{"compound": "WMoIr2Co4", "space_group": "Amm2", "method": "DFT (r2SCAN)", "remark": "another spin order may be lower", "total spin moment per formula unit [μB]": 3.37}
{"compound": "Fr2KCu2Cl6", "space_group": "C2/m", "method": "r2SCAN+rVV10", "magnetic moment [μB/formula unit]": 1.00}
{"compound": "ZrTi2Ta", "space_group": "P4/mmm", "method": "DFT (r2SCAN)", "magnetic moment per formula unit [μB]": 0.00}
{"compound": "ReFe4Co4Ni", "space_group": "P4mm", "method": "DFT (r2SCAN)", "remark": "another spin order may be lower", "total magnetic moment per formula unit [μB]": 19.41}
{"compound": "CaHg2TiF6", "space_group": "Fm-3m", "method": "r2SCAN+rVV10", "net moment [μB/formula unit]": 0.00}
{"compound": "SrCo2V2O8", "space_group": "I41cd", "method": "r2SCAN+U", "M_tot per f.u. [μ_B]": 0.00}
{"compound": "CuTi(PO4)2", "space_group": "P2_1/m", "method": "DFT (r2SCAN)", "total magnetic moment [μB per formula unit]": 0.00}
{"compound": "RbKAgF6", "space_group": "Cm", "method": "DFT (r2SCAN)", "total spin moment [μB/formula unit]": 0.00}
{"compound": "SrLa3Pt8", "space_group": "R3m", "method": "DFT (r2SCAN)", "M_tot per f.u. [μ_B]": 0.00}
{"compound": "AgSi15C16", "space_group": "I-43m", "method": "DFT (r2SCAN)", "total spin moment per formula unit [μB]": 0.00}
{"compound": "Co2AlSi", "space_group": "P4/mmm", "method": "DFT (LDA)", "magnetic moment [μB/formula unit]": 0.92}
{"compound": "MnSnO4", "space_group": "P2/c", "method": "r2SCAN+rVV10", "magnetic moment [μB per formula unit]": 0.00}
{"compound": "Co2Al5", "space_group": "P6_3/mmc", "method": "DFT (r2SCAN)", "magnetic moment [μB per formula unit]": 0.00}
{"compound": "K2MoAgBr6", "space_group": "Fm-3m", "method": "revPBE", "remark": "another spin order may be lower", "net magnetic moment [μB per formula unit]": 3.0}
{"compound": "Li4Nb3Mn3Te2O16", "space_group": "Cm", "method": "DFT (r2SCAN)", "remark": "not the ground state", "total magnetic moment per formula unit [μB]": 14.0}
{"compound": "Mg3MnAu6", "space_group": "P2_1/m", "method": "DFT (r2SCAN)", "net moment [μB/formula unit]": 0.00}
{"compound": "NiNbGe2", "space_group": "P4/nmm", "method": "HSE12s", "remark": "other calculations of this phase find no net moment", "M_tot per f.u. [μ_B]": 0.99}
{"compound": "Cs2Zn3Te4", "space_group": "Ibam", "method": "DFT (r2SCAN)", "total spin moment [μB per formula unit]": 0.00}
{"compound": "CrGa2Te4", "space_group": "P-3m1", "method": "r2SCAN+rVV10+SOC", "net magnetic moment [μB per formula unit]": 3.77}
{"compound": "Zn2AlO2N", "space_group": "Cmc21", "method": "DFT (r2SCAN)", "magnetic moment [μB/formula unit]": 0.00}
{"compound": "RbLiMn2P2", "space_group": "P-3m1", "method": "r2SCAN+rVV10", "net magnetic moment [μB per formula unit]": 0.00}
{"compound": "NiMoO3", "space_group": "P1", "method": "r2SCAN+U", "net magnetic moment [μB per formula unit]": 0.00}
{"compound": "CaHfGe2", "space_group": "Pnma", "method": "DFT (r2SCAN)", "total spin moment [μB/formula unit]": 0.00}
{"compound": "TlYCl4", "space_group": "P2/c", "method": "r2SCAN+rVV10", "magnetic moment [μB/formula unit]": 0.00}
{"compound": "C10H24Cu2N4O8", "space_group": "P-1", "method": "PBEsol+U+SOC", "remark": "not the ground state", "net moment per formula unit [μB]": 2.00}
{"compound": "CaNi2O4", "space_group": "P-1", "method": "r2SCAN+U", "total spin moment per formula unit [μB]": 0.00}
{"compound": "CuZn23Mo7TcN32", "space_group": "P1", "method": "r2SCANh", "total spin moment [μB/formula unit]": 0.00}
{"compound": "BaAcAl6", "space_group": "P4/nmm", "method": "DFT (r2SCAN)", "remark": "the magnetic order is undecided", "total magnetic moment [μB/formula unit]": 0.71}
{"compound": "AuSiAs", "space_group": "R3m", "method": "HSE06+D3", "magnetic moment [μB per formula unit]": 0.00}
{"compound": "Ba3GeO", "space_group": "R-3c", "method": "DFT (r2SCAN)", "total spin moment per formula unit [μB]": 0.00}
{"compound": "rubidium ditungstate", "space_group": "P2_1/c", "method": "DFT (r2SCAN)", "magnetic moment [μB/formula unit]": 0.00}
{"compound": "Mn(SO2)2(AsF6)2", "space_group": "Fdd2", "method": "r2SCAN+U", "net magnetic moment [μB per formula unit]": 0.00}